Simulation summary

Calculations on Sn5BaTe6 (C2/m) with PBEsol yield an elastic Debye temperature θD of 193.4 K.
Calculations on NbLa2KO6 (C2/m) (biaxially strained by +1.5% in the (010) plane) with HSE06 yield a cell parameter a of 12.94 Å, a b lattice parameter of 5.741 Å, a unit cell dimension c of 9.037 Å, a theoretical density of 5.211 g/cc, an average nearest-neighbor distance of 2.131 Å and a d_min(La–first shell) of 2.348 Å.
With r2SCAN, we obtain for La5CO4 (I4/m) a real permittivity ε′ at 633 nm of -1.3 and an imaginary relative permittivity (2nk) at 633 nm of 3.5.
With r²SCAN+rVV10, we obtain for the Ta(110)/SnSe2 monolayer contact (remark: the sheet didn't stay whole) an unrelaxed work of adhesion of 6.394 J m⁻², a vertical distance between the monolayer and the surface of 1.88 Å, a work function Φ of the contact of 4.901 eV and a VL shift on addition of the two-dimensional layer of 0.741 eV.